formula & symmetry & method & result \\
\hline
Ag$_4$BrCl$_3$ & Pm-3m & PBEsol & cell volume 167.0 Å³; number of formula units Z 1 \\
PdBa$_4$O$_6$ & R-3c & PBE & volume of the unit cell (hexagonal axes, 66 atoms) 1173 Å³; volume per atom 17.77 Å³ \\
Al$_2$GeSe & I-42d & r2SCAN & unit cell volume (16 atoms) 378.4 Å³ \\
zinc carbodiimide & I-42d & r2SCAN+rVV10 & volume of the conventional unit cell (32 atoms) 409.6 Å³; volume per atom 12.80 Å³ \\
CdZnO2 & R3m & WC & unit cell volume (hexagonal axes) 165.1 Å³; number of formula units Z 3; volume per atom 13.76 Å³ \\
ZnAl2O4 spinel & Fd-3m & PBEsol & volume of the conventional unit cell (56 atoms) 533.9 Å³ \\
Rh$_2$V$_2$C & R-3m & r2SCAN & unit cell volume (hexagonal axes, 15 atoms) 177.6 Å³ \\
Al$_2$Sc$_2$La & P4/mbm & r2SCAN & cell volume V 229.6 Å³; number of atoms in the cell 10; volume per atom 22.96 Å³ \\
ZnCaBr$_2$ & R-3m & HSE06 & conventional cell volume (hexagonal axes, 12 atoms) 549.8 Å³ \\
Ag$_2$K$_2$SeTe & P4mm & revPBE & volume of the unit cell 182.6 Å³; number of atoms in the cell 6 \\
Ca$_2$TeSe$_2$ & I4/mmm & HSE06 & unit cell volume 278.2 Å³; number of formula units Z 2; volume per atom 27.82 Å³ \\
HfTi3N2 & Imma & MACE-MPA-0 (machine-learned potential) & unit cell volume (24 atoms) 317.0 Å³; volume per atom 13.21 Å³ \\